Simulation summary

AgNb5 (space group Cmmm) | r²SCAN | interband imaginary permittivity ε″ at 3 eV: 18 | interband imaginary permittivity ε″ at 5 eV: 11
LaPtAl2 (space group Cmcm) | r²SCAN | interband imaginary permittivity ε″ at 0.5 eV: 37 | interband imaginary permittivity ε″ at 0.75 eV: 24 | interband imaginary permittivity ε″ at 1 eV: 24 | interband imaginary permittivity ε″ at 1.25 eV: 28 | interband imaginary permittivity ε″ at 1.5 eV: 27 | interband imaginary permittivity ε″ at 2 eV: 20
Y8GeP3Se4 (space group R-3m) | r²SCAN | interband imaginary permittivity ε″ at 0.5 eV: 2.4 | interband imaginary permittivity ε″ at 0.75 eV: 0.97 | interband imaginary permittivity ε″ at 1 eV: 1.7 | interband imaginary permittivity ε″ at 1.25 eV: 1.7 | interband imaginary permittivity ε″ at 1.5 eV: 2.0 | interband imaginary permittivity ε″ at 2 eV: 5.1
ZnCuIrTi (space group I-4m2) | r²SCAN | interband imaginary permittivity ε″ at 3 eV: 19 | interband imaginary permittivity ε″ at 5 eV: 9.3
InBi3Te4 (space group I4/mmm) | r2SCAN+rVV10 | interband imaginary permittivity ε″ at 3 eV: 8.2 | interband imaginary permittivity ε″ at 5 eV: 2.1
WNi6Zn (space group P4/mmm) | r²SCAN | interband imaginary permittivity ε″ at 0.5 eV: 21 | interband imaginary permittivity ε″ at 0.75 eV: 82 | interband imaginary permittivity ε″ at 1 eV: 64 | interband imaginary permittivity ε″ at 1.25 eV: 53 | interband imaginary permittivity ε″ at 1.5 eV: 60 | interband imaginary permittivity ε″ at 2 eV: 36
MgZr2 (space group I4/mmm) | r²SCAN | interband imaginary permittivity ε″ at 0.5 eV: 53 | interband imaginary permittivity ε″ at 0.75 eV: 44 | interband imaginary permittivity ε″ at 1 eV: 38 | interband imaginary permittivity ε″ at 1.25 eV: 32 | interband imaginary permittivity ε″ at 1.5 eV: 30 | interband imaginary permittivity ε″ at 2 eV: 23
Pd6SnTe (space group P4/mmm) | r²SCAN | interband imaginary permittivity ε″ at 3 eV: 11 | interband imaginary permittivity ε″ at 5 eV: 6.6
MgIr4B4 (space group P42/nmc) | r²SCAN | interband imaginary permittivity ε″ at 0.5 eV: 35 | interband imaginary permittivity ε″ at 0.75 eV: 25 | interband imaginary permittivity ε″ at 1 eV: 24 | interband imaginary permittivity ε″ at 1.25 eV: 20 | interband imaginary permittivity ε″ at 1.5 eV: 17 | interband imaginary permittivity ε″ at 2 eV: 20
AlIrSc2 (space group P4/mmm) | r²SCAN | interband imaginary permittivity ε″ at 3 eV: 13 | interband imaginary permittivity ε″ at 5 eV: 12
IrMgY (space group Pnma) | r²SCAN | interband imaginary permittivity ε″ at 3 eV: 15 | interband imaginary permittivity ε″ at 5 eV: 5.6
β-FeTiH (space group Pmma) | r²SCAN | interband imaginary permittivity ε″ at 0.5 eV: 28 | interband imaginary permittivity ε″ at 0.75 eV: 39 | interband imaginary permittivity ε″ at 1 eV: 35 | interband imaginary permittivity ε″ at 1.25 eV: 23 | interband imaginary permittivity ε″ at 1.5 eV: 18 | interband imaginary permittivity ε″ at 2 eV: 16
Au2Nb3Ta4 (space group C2/m) | r²SCAN | interband imaginary permittivity ε″ at 0.5 eV: 144 | interband imaginary permittivity ε″ at 0.75 eV: 84 | interband imaginary permittivity ε″ at 1 eV: 55 | interband imaginary permittivity ε″ at 1.25 eV: 37 | interband imaginary permittivity ε″ at 1.5 eV: 32 | interband imaginary permittivity ε″ at 2 eV: 25
Al3ZnRh4 (space group Pmmm) | r²SCAN | interband imaginary permittivity ε″ at 0.5 eV: 29 | interband imaginary permittivity ε″ at 0.75 eV: 19 | interband imaginary permittivity ε″ at 1 eV: 20 | interband imaginary permittivity ε″ at 1.25 eV: 22 | interband imaginary permittivity ε″ at 1.5 eV: 22 | interband imaginary permittivity ε″ at 2 eV: 18
ZnCu3Zr2 (space group P63/mmc) | r²SCAN | interband imaginary permittivity ε″ at 0.5 eV: 65 | interband imaginary permittivity ε″ at 0.75 eV: 65 | interband imaginary permittivity ε″ at 1 eV: 51 | interband imaginary permittivity ε″ at 1.25 eV: 37 | interband imaginary permittivity ε″ at 1.5 eV: 30 | interband imaginary permittivity ε″ at 2 eV: 21
AlRuNiCr (space group F-43m) | r²SCAN | interband imaginary permittivity ε″ at 3 eV: 17 | interband imaginary permittivity ε″ at 5 eV: 7.1